OsLaBa2O6 [#12]; DFT (r2SCAN); unit cell volume 316.2 Å³; number of formula units Z 2
CrRb3O3 [#198]; PBE+U; unit cell volume (Z = 4) 704.8 Å³
HfSc2PbO6 [#146]; HISS; unit cell volume (hexagonal axes, Z = 3) 387.0 Å³; volume per atom 12.90 Å³
BiTaO4 [Pbcn]; DFT (r2SCAN); unit cell volume 341.3 Å³; number of atoms in the cell 24
PtMoZr2 [#123]; DFT (r2SCAN); unit cell volume (Z = 1) 73.88 Å³
VW3S8 [#187]; PBE+D3(BJ); unit cell volume 206.0 Å³; number of formula units Z 1; volume per atom 17.17 Å³
Sn8Au3Ba3 [#12]; DFT (r2SCAN); unit cell volume 835.5 Å³; number of formula units Z 2
NbAsO4 [#14]; r²SCAN+D3; unit cell volume (24 atoms) 320.4 Å³
Ti2CS MAX phase; DFT (r2SCAN); unit cell volume (8 atoms) 99.68 Å³; volume per atom 12.46 Å³
HfC [#194]; DFT (PBE); unit cell volume 59.46 Å³; number of atoms in the cell 4
Mg6STe4Se [#5]; DFT (r2SCAN); unit cell volume 572.7 Å³; number of atoms in the cell 24
OsCu5 [Cmmm]; MACE-MPA-0 (machine-learned potential); unit cell volume 149.2 Å³; number of formula units Z 2
CsBaNiO3 [P21/m]; r²SCAN+U; unit cell volume 236.5 Å³; number of atoms in the cell 12
Al2InN3 [#119]; DFT (PBEsol); unit cell volume (Z = 2) 143.7 Å³
VSi2 [#62]; DFT-LDA; unit cell volume (12 atoms) 155.9 Å³
Ga2Cu2Ca2Ba2O6SeS [#51]; DFT (r2SCAN); unit cell volume 478.4 Å³; number of atoms in the cell 32
Mo2VHfN2 [#38]; MACE-MPA-0 (machine-learned potential); unit cell volume 152.4 Å³; number of atoms in the cell 12
FeI2O6 [#4]; PBE+U; unit cell volume (18 atoms) 289.4 Å³
Ta [#227]; DFT-LDA; unit cell volume (24 atoms) 430.4 Å³
Ag2S [Cmcm]; DFT (PBE); unit cell volume (12 atoms) 270.6 Å³
MoWN [#113]; DFT (PBEsol); unit cell volume 141.6 Å³; number of formula units Z 4
CoPtGeSi [P4mm]; DFT-LDA; unit cell volume (4 atoms) 52.88 Å³
tetragonal YNbO4 [I41/a]; PET-OMat-S (machine-learned potential); unit cell volume (Z = 4) 306.9 Å³; volume per atom 12.79 Å³
Bi2Au3KRb2 [#166]; DFT (PBEsol); unit cell volume (hexagonal axes, Z = 3) 771.1 Å³
LaSBr [#14]; r²SCAN+D4; unit cell volume 356.3 Å³; number of atoms in the cell 12; volume per atom 29.69 Å³
SnGe [#186]; DFT (PBE); unit cell volume 119.4 Å³; number of formula units Z 2; volume per atom 29.84 Å³
Pd2Pt2Cu5Au11 [P4/mmm]; DFT (r2SCAN); unit cell volume (Z = 1) 311.4 Å³
Zr2N2Te [#194]; DFT (r2SCAN); unit cell volume 167.5 Å³; number of formula units Z 2
In2Mg2Te5 [#164]; DFT (r2SCAN); unit cell volume (9 atoms) 299.2 Å³; volume per atom 33.25 Å³
Mn2YBaS5 [#123]; DFT (r2SCAN); unit cell volume (9 atoms) 199.3 Å³
LiSiNO [R3m]; PET-OMat-S (machine-learned potential); unit cell volume (hexagonal axes, Z = 3) 116.4 Å³; volume per atom 9.702 Å³
CuSrAsF7 [#14]; DFT (r2SCAN); unit cell volume 657.2 Å³; number of formula units Z 4; volume per atom 16.43 Å³